Within DFT-r2SCAN, BiCuZrS4 in Imma is found to have a size of the Cu NMR quadrupolar coupling C_Q of 6.34 MHz, a highest zero-field quadrupole resonance frequency of the Cu nuclei of 3.30 MHz, a V_zz at the Zr nucleus of -4.37 ×10²¹ V/m², a (V_xx − V_yy)/V_zz at the Zr site of 0.36, a size of the Zr NMR quadrupolar coupling C_Q of 18.6 MHz and a highest zero-field quadrupole resonance frequency of the Zr nuclei of 5.44 MHz.
monoclinic Ba2CuMoO6 in C2/m, monoclinic was studied in DFT-r2SCAN, where its VB1–VB2 splitting in the spin channel of the VBM equals 0.42 eV.
Within r2SCAN+rVV10, triclinic Rb2Ag2ZrTeS3 in P1, triclinic is found to have a V_zz at the Zr nucleus of 2.84 ×10²¹ V/m², a (V_xx − V_yy)/V_zz at the Zr site of 0.11, a size of the Zr NMR quadrupolar coupling C_Q of 12.1 MHz, a highest zero-field quadrupole resonance frequency of the Zr nuclei of 3.61 MHz, a V_zz at the Te nucleus of 16.2 ×10²¹ V/m² and a (V_xx − V_yy)/V_zz at the Te site of 0.93.
Li4Ta3NbO12 in R3 was studied in DFT-r2SCAN, where its atomic volume equals 10.5 Å^3/atom.
trigonal TiNb2CN2 in P3m1, trigonal was studied in r2SCAN+SOC, where its net magnetic moment μ equals 0.09 Bohr magnetons per atom.
Within r2SCAN with HSE06 band edges, a promethium dopant on a silver site in orthorhombic Ba4AgAuO6 in Cmcm, orthorhombic (growth conditions most conducive to defect formation) is found to have a defect formation energy at the valence band maximum (q = +2) of -0.06 eV and a defect formation energy at the valence band maximum (q = 0) of 3.85 eV.
Within r2SCAN+U, cubic Sr2CoMoO6 in Fm-3m, cubic is found to have a largest magnetic moment from the spin density integrated over an atomic sphere of 2.61 Bohr magnetons.
Within r2SCAN+rVV10, LaYTeS in R3m is found to have a wavelength of the dip in reflectivity of 500 nm and a R at the reflectance dip of 18 %.